Simulation summary

crystal; space group; system; theory; result
AlSeAt; C2/m, No. 12; -; optB86b-vdW; calculated E_g 1.17 eV
ZrTa₃C₄; C2/m, No. 12; uniaxial strain ∥ [100]: +0.8%; PET-OMAD-S (machine-learned potential); "E_strained − E_unstrained 0.691 meV/atom; axial stress under uniaxial loading (tensile positive) 2.459 GPa"
Nb2WRe; Fm-3m; -; r²SCAN; "D_calc 13.98 g/cm3; energy relative to competing phases 20 meV/atom; energy of cohesion 7.25 eV atom⁻¹; electronic density of states at the Fermi level N(E_F) 0.46 per eV per atom"
GaTaO₄; Pnc2, No. 30; T/K = 300; r²SCAN; "a-axis lattice thermal conductivity 7.5 W/(m K); lattice thermal conductivity along the b axis 7.6 W/(m K); lattice thermal conductivity κ_l in the c direction 5.0 W/(m K)"